1. Sm2Te5 in Cmcm: r²SCAN+rVV10 unscreened intraband plasma energy 5.59 eV, minimum principal-axis bare plasma energy ħω_p,min 0.12 eV, energy of the lowest-lying plasmon 2.24 eV, width of the transparent region above the plasmon frequency 0.00 eV, solar absorptance at zero transmittance 46 %
2. In10NiS10 in Pbam: r²SCAN shifted to the HSE06 gap long-wavelength index of refraction 3.34, high-frequency dielectric constant 11.1, refractive index at 589 nm 3.49, long-wavelength birefringence 0.849, refractive-index anisotropy at 589 nm 0.878, photon energy at which the direct absorption coefficient reaches 1 μm⁻¹ 0.36 eV